Computed values

Calculations on KCaAs (space group P4/nmm) with evGW0@r2SCAN yield a computed band gap of 2.57 eV.